Formula; Space group; Method; Remark; Result
TaMo₂Pt; P4₂/mmc, #131; r2SCAN; -; "unit-cell volume 128.5 Å³; number of formula units Z 2; volume per atom 16.06 Å³"
GaAl2Se3; C2/m; SevenNet-0+D3(BJ) (machine-learned potential); -; unit-cell volume (Z = 4) 581.7 Å³
monoclinic GeAs; C2/m; r²SCAN+rVV10; -; "unit-cell volume 566.2 Å³; number of atoms in the cell 24; volume per atom 23.59 Å³"
Sr7Bi16CuO48; C2/m; HSE06; -; "unit-cell volume 2239 Å³; number of formula units Z 2"
Ca₄Ni₅Si₁₀; Immm, #71; r2SCAN; -; "unit-cell volume 608.4 Å³; number of formula units Z 2"
ZnPbAsSb; I2₁2₁2₁, #24; vdW-DF2; -; unit-cell volume (Z = 4) 546.9 Å³
TlAlPAs; P3m1, #156; r2SCAN; -; "unit-cell volume 99.91 Å³; number of atoms in the cell 4"
In₅GaP₅As; Pmm2, #25; PBEsol; -; "unit-cell volume 298.7 Å³; number of atoms in the cell 12; volume per atom 24.89 Å³"
Na₂Li₂PbSb₂; R3̄m, #166; PET-MAD-S 1.6+D3(BJ) (machine-learned potential); -; "unit-cell volume (hexagonal axes) 521.4 Å³; number of formula units Z 3"
NbTeSe; P3m1, #156; optB86b-vdW; -; "unit-cell volume 71.91 Å³; number of atoms in the cell 3"
In₃AsSb₂; I4̄m2, #119; PBE; -; unit-cell volume (Z = 2) 406.9 Å³
K₅AgO₂Po; P4/mmm, #123; PET-MAD-S 1.6 (machine-learned potential); -; "unit-cell volume (Z = 1) 272.0 Å³; volume per atom 30.23 Å³"
MnFe₂Ni₉; P3̄m1, #164; revTPSS; -; unit-cell volume (12 atoms) 128.4 Å³
Ru₂AlGa₃; C2, #5; r2SCAN; -; unit-cell volume (12 atoms) 166.8 Å³
Ti₂WC₃; I4/mmm, #139; PBE; -; "unit-cell volume 122.7 Å³; number of atoms in the cell 12"
RbPd₂Tl₉; P6/mmm, #191; r2SCAN; -; unit-cell volume (12 atoms) 350.9 Å³
zinc-blende ZnS; -; r2SCAN; -; unit-cell volume (8 atoms) 156.6 Å³
Co₂Sc₂O₃S₂; Imm2, #44; r2SCAN; -; "unit-cell volume (Z = 2) 260.6 Å³; volume per atom 14.48 Å³"
Hf₄TiSn₃O₁₆; P2, #3; r2SCAN; -; unit-cell volume (24 atoms) 284.4 Å³
Cu2TiSnO6; Pmm2; r²SCAN+D3(BJ); not the ground state; unit-cell volume (Z = 1) 116.1 Å³
Zr3Pt2Be; Fd-3m; r2SCAN; -; unit-cell volume (Z = 16) 1700 Å³
CuInS₂; R3̄m, #166; PBEsol; -; "unit-cell volume (hexagonal axes) 269.5 Å³; number of atoms in the cell 12"
Bi₂Te₂Se; Cm, #8; optB86b-vdW; -; "unit-cell volume (Z = 4) 665.0 Å³; volume per atom 33.25 Å³"
HfZrCu; P4/mmm, #123; BEEF-vdW; -; "unit-cell volume 115.8 Å³; number of formula units Z 2"
In₅P₂AsSb₂; I4̄m2, #119; PBEsol+D3; -; unit-cell volume (20 atoms) 585.0 Å³
PbCO3; R3m; r2SCAN; -; "unit-cell volume (hexagonal axes) 197.4 Å³; number of atoms in the cell 15; volume per atom 13.16 Å³"
CrAl; Pm3̄m, #221; MACE-MPA-0 (machine-learned potential); -; "unit-cell volume 28.24 Å³; number of atoms in the cell 2; volume per atom 14.12 Å³"
MgCd₄S₃Se₂; Cm, #8; r2SCAN; -; "unit-cell volume 525.3 Å³; number of atoms in the cell 20"
MgCdS₂; Pmc2₁, #26; r²SCAN+rVV10; -; "unit-cell volume 189.8 Å³; number of formula units Z 2"
YbOBr; P4/nmm, #129; SevenNet-l3i5+D3(BJ) (machine-learned potential); -; "unit-cell volume 114.7 Å³; number of atoms in the cell 6"
EuSO4; I41/a; r2SCAN; -; unit-cell volume (24 atoms) 304.8 Å³
ZnInGaTe₄; C2, #5; PBEsol; doubtful: it relaxed to a cell whose proportions differ from the given one's by over 8%; "unit-cell volume 434.8 Å³; number of atoms in the cell 14"